Calculations on Hg2O (Pn-3m) with DFT-r2SCAN yield a unit cell volume (6 atoms) of 140.0 Å³.
With PET-OMAD-S (machine-learned potential), we obtain for HfCuZn<sub>4</sub> (Cmmm) a unit cell volume (12 atoms) of 174.9 Å³ and a volume per atom of 14.57 Å³.
With MACE-MPA-0+D3(BJ) (machine-learned potential), we obtain for K<sub>3</sub>ScBr<sub>6</sub> (C2/m) a unit cell volume of 694.3 Å³ and a number of formula units Z of 2.
With rev-vdW-DF2, we obtain for AlBAs<sub>2</sub> (C2/m) a unit cell volume of 295.0 Å³, a number of atoms in the cell of 16 and a volume per atom of 18.44 Å³.
With AM05, we obtain for BaNi<sub>2</sub>As<sub>2</sub> (P-3m1) a unit cell volume (5 atoms) of 99.93 Å³.
With DFT-r2SCAN, we obtain for Cd2PbSiP4 (I-4) a unit cell volume (16 atoms) of 384.8 Å³ and a volume per atom of 24.05 Å³.
With HSE03+SOC, we obtain for Mo2Ru3Ir2Rh (Amm2) a unit cell volume of 221.9 Å³, a number of atoms in the cell of 16 and a volume per atom of 13.87 Å³.
With vdW-DF2, we obtain for Cd<sub>2</sub>HgTe<sub>3</sub> (I-4m2) a unit cell volume of 477.3 Å³ and a number of atoms in the cell of 12.
With vdW-DF, we obtain for MgCd<sub>2</sub>SnO<sub>4</sub> (Imm2) (remark: doubtful: it relaxed to a cell whose proportions differ from the given one's by over 8%) a unit cell volume of 306.6 Å³ and a number of formula units Z of 2.
Calculations on RbSc15O4 (P-3m1) with DFT-r2SCAN yield a unit cell volume of 797.2 Å³ and a number of formula units Z of 2.
With PET-OMat-S (machine-learned potential), we obtain for CsPbBr<sub>3</sub> (Cmcm) a unit cell volume of 814.5 Å³ and a number of atoms in the cell of 20.
Calculations on Ti<sub>5</sub>Zn<sub>3</sub> (Cmmm) with PET-OMAD-S (machine-learned potential) yield a unit cell volume of 242.6 Å³ and a number of formula units Z of 2.